Simulation summary

According to DFT-HSE06, ScSb (space group P63/mmc) (at 1 GPa) has a DOS near EF (about ±0.2 eV) of 0.147 states/eV per atom.
According to DFT-r2SCAN, the Y-Mg-Pt compound YMg₂Pt₂ (space group I4/mmm, no. 139) has a theoretical band gap with SOC of 0.00 eV.
At the DFT-r2SCAN level, the iron aluminum boride Fe₃AlB₄ (space group Pmmm, no. 47) shows a net magnetic moment μ of 0.64 Bohr magnetons per atom.
According to DFT-r2SCAN, the thorium vanadium boride ThVB₄ (space group Cmmm, no. 65) has a bulk resistivity times mean free path along the axis where the product is largest of 148 ×10⁻¹⁶ Ω m².
At the r2SCAN+D3(BJ) level, CaAgSeCl (space group R3̄m, no. 166) shows a lowest zone-centre optic mode frequency (negative when imaginary) of 49.89 cm⁻¹.
At the r2SCAN+rVV10 with HSE06 band edges level, N incorporated on the Te sublattice (N_Te) in copper zinc aluminum telluride CuZn₂AlTe₄ (space group I4̄2m, no. 121) (at the defect's most favorable μ limit) shows a defect formation enthalpy with the Fermi energy at midgap of 2.83 eV.
According to DFT-HSE06, calcium metavanadate (space group C222, no. 21) has a theoretical smallest direct gap of 4.07 eV and a theoretical band gap with SOC of 4.07 eV.
According to r2SCAN+rVV10, Bi₃PS₂ (space group C2/c, no. 15) has a minimum plasma energy ħω_p over all directions of 4.30 eV, a plasma frequency maximized over polarization directions of 5.87 eV, a ħω_p,a of 5.77 eV, a ħω_p,b of 4.30 eV, a plasma energy along the c direction of 5.11 eV and a square root of the Fermi-surface average of v_F² of 7.61 10⁵ m/s.
According to DFT-r2SCAN, RbLiTeO₃·2H₂O (space group P1, no. 1) has an average Rb vibrational frequency ωav of 68 cm⁻¹, an average Li vibrational frequency ωav of 428 cm⁻¹, an average H vibrational frequency ωav of 1677 cm⁻¹, an average Te vibrational frequency ωav of 169 cm⁻¹ and an average O vibrational frequency ωav of 379 cm⁻¹.
At the DFT-HSE06 level, the Ta-W-Nb compound TaW₂Nb₂ (space group I4/mmm, no. 139) (remark: doubtful: it includes the strain energy of another functional's geometry) shows a ΔEf of -0.05 eV per atom.
At the DFT-r2SCAN level, rosiaite-type lead metaantimonate shows an average Pb vibrational frequency ωav of 67 cm⁻¹, an average Sb vibrational frequency ωav of 235 cm⁻¹ and an average O vibrational frequency ωav of 451 cm⁻¹.
According to DFT-r2SCAN, LiCu₂SbS₄ (space group I4̄, no. 82) has a theoretical energy band gap of 0.39 eV.
According to DFT-r2SCAN, the calcium palladium arsenide Ca₂PdAs (space group P2₁/m, no. 11) has a bare Drude plasma energy of 2.19 eV, a smallest eigenvalue of the unscreened plasma frequency tensor of 1.23 eV, a first (lowest) plasmon energy of 12.71 eV, a solar absorptance of an opaque sample of 60 %, a luminous transmittance of a 10 nm thick film of 30 % and a hyperbolic bandwidth of 0.11 eV.
At the DFT-HSE06 level, NaLaFeO4 (space group I4mm) shows a theoretical energy gap for one spin direction of 2.54 eV.
Experimentally, CaP2O6 (P21/c) has a density of 2.872 g/cm³ (monoclinic, crystalline polyphosphate fibre). According to DFT-r2SCAN, calcium metaphosphate (space group P2₁/c, no. 14) has a formation energy relative to the convex hull of 0.0 meV/atom, an atomization energy per atom of 5.60 eV per atom and a density of 2.86 g/cm^3.
According to DFT-HSE06, the scandium vanadium fluoride ScVF₇ (space group Cmcm, no. 63) has an electronic dielectric constant of 2.49, an index of refraction (n) of 1.58, a linear birefringence of 0.029, a sub-bandgap reflectance of 0.050 and an αel of 9.05 Å³ per formula unit.